Computed values

Crystal; Space group; Theory; Result
SrYSi; I4/mmm; PET-OMAD-S (machine-learned potential); "unit cell volume 347.6 Å³; number of atoms in the cell 12"
Be2Br3I; Cm; HSE06+D3; "unit cell volume 374.5 Å³; number of formula units Z 2"
Ca2Cu2PAs; P-6m2; MACE-MPA-0 (machine-learned potential); "unit cell volume 117.0 Å³; number of formula units Z 1"
BeNiF6; P21/c; r2SCAN+rVV10; unit cell volume (32 atoms) 325.4 Å³
Ca2PdNiZn; Imm2; vdW-DF3-opt1; unit cell volume (10 atoms) 194.7 Å³
Cs2MgH4; I4/mmm; r2SCAN+rVV10; "unit cell volume (14 atoms) 264.6 Å³; volume per atom 18.90 Å³"
MgSnTeO6; P312; PBE; "unit cell volume 103.4 Å³; number of atoms in the cell 9; volume per atom 11.49 Å³"
ordered Hf0.5Zr0.5PdGe; Pmn21; GAM; "unit cell volume 205.4 Å³; number of atoms in the cell 12"
CsCl-type MgRh; Pm-3m; vdW-DF-C09; "unit cell volume (Z = 1) 29.73 Å³; volume per atom 14.87 Å³"
Pt7Ni4; P-1; PBEsol; "unit cell volume 148.8 Å³; number of formula units Z 1"
NbAl2; P6422; PBEsol; "unit cell volume 149.4 Å³; number of formula units Z 3"
rock-salt tin monosulfide; Fm-3m; revPBE; "unit cell volume (Z = 4) 208.0 Å³; volume per atom 25.99 Å³"